First-principles data

r²SCAN gives HfPd2Si2 in I4/mmm, tetragonal an average imaginary part of the interband relative permittivity (800–2500 nm) of 18. r²SCAN gives HfNbSn in I4/mmm an average imaginary part of the interband relative permittivity (800–2500 nm) of 35. r²SCAN predicts that ScNi2Al3 in P6/mmm, hexagonal has an average imaginary part of the interband relative permittivity (800–2500 nm) of 38. r²SCAN gives Pt15ZnSn4 in P4/mmm, tetragonal an average imaginary part of the interband relative permittivity (800–2500 nm) of 28. r²SCAN predicts that inverse perovskite Lu3InN has an average imaginary part of the interband relative permittivity (800–2500 nm) of 2.1. r²SCAN gives Ti4CuAu3 in P4mm, tetragonal an average imaginary part of the interband relative permittivity (800–2500 nm) of 27. r²SCAN gives ScNiPdSi3 in I4/mmm, tetragonal an average imaginary part of the interband relative permittivity (800–2500 nm) of 29. r²SCAN predicts that Y2MgZrN in P4/mmm has an average imaginary part of the interband relative permittivity (800–2500 nm) of 19. r²SCAN predicts that Zr2Cu2Si2AsP in P4mm, tetragonal has an average imaginary part of the interband relative permittivity (800–2500 nm) of 25. r²SCAN predicts that Mg2Rh3Sb in P-3m1 has an average imaginary part of the interband relative permittivity (800–2500 nm) of 27. r²SCAN gives La5Pb3I in P63/mcm, hexagonal an average imaginary part of the interband relative permittivity (800–2500 nm) of 21. r²SCAN gives Sr2Ca2In2N in I41/amd an average imaginary part of the interband relative permittivity (800–2500 nm) of 9.4. r²SCAN gives ZrTi3Fe4 in P4/mmm, tetragonal an average imaginary part of the interband relative permittivity (800–2500 nm) of 25. r²SCAN predicts that Co2AlGe in P4/mmm has an average imaginary part of the interband relative permittivity (800–2500 nm) of 10. r²SCAN predicts that Hf2RuIr in P4/mmm, tetragonal has an average imaginary part of the interband relative permittivity (800–2500 nm) of 24. r2SCAN+rVV10 gives Sn5GeSb4 in I4/mmm, tetragonal an average imaginary part of the interband relative permittivity (800–2500 nm) of 58. r²SCAN predicts that Mo2Fe3B2 in Cmmm, orthorhombic has an average imaginary part of the interband relative permittivity (800–2500 nm) of 35. r²SCAN predicts that Ag4AuZn2 in Pbam, orthorhombic has an average imaginary part of the interband relative permittivity (800–2500 nm) of 29. r²SCAN predicts that Pd8Ag in I4/mmm, tetragonal has an average imaginary part of the interband relative permittivity (800–2500 nm) of 42. r2SCAN+rVV10 gives Y6Sn2TeSe3 in C2/m, monoclinic an average imaginary part of the interband relative permittivity (800–2500 nm) of 11. r²SCAN gives Y5Sn2Si2 in Cmce an average imaginary part of the interband relative permittivity (800–2500 nm) of 26. r²SCAN predicts that NdRu2Ge2 in I4/mmm, tetragonal has an average imaginary part of the interband relative permittivity (800–2500 nm) of 20. r²SCAN predicts that AgAu3Zn5 in P63/mcm, hexagonal has an average imaginary part of the interband relative permittivity (800–2500 nm) of 73. r²SCAN predicts that TiRu6Si5 in Cmmm, orthorhombic has an average imaginary part of the interband relative permittivity (800–2500 nm) of 18. r²SCAN predicts that Ti3Nb2Ir in Cmmm, orthorhombic has an average imaginary part of the interband relative permittivity (800–2500 nm) of 50. r²SCAN gives Rb3Pb4F12 in Im-3, cubic an average imaginary part of the interband relative permittivity (800–2500 nm) of 0.09. r²SCAN gives Hf2Ni12P7 in P-6 an average imaginary part of the interband relative permittivity (800–2500 nm) of 43. r²SCAN predicts that CuTi8N4 in C2/m has an average imaginary part of the interband relative permittivity (800–2500 nm) of 36. r²SCAN gives Ti4GeSi in P4/mcc, tetragonal an average imaginary part of the interband relative permittivity (800–2500 nm) of 33. r²SCAN predicts that La2Ru2GaSn in Cm, monoclinic has an average imaginary part of the interband relative permittivity (800–2500 nm) of 30. r²SCAN gives Ca3RhZn8 in R3m an average imaginary part of the interband relative permittivity (800–2500 nm) of 55. r²SCAN gives Ba2IrZn in Amm2 an average imaginary part of the interband relative permittivity (800–2500 nm) of 19.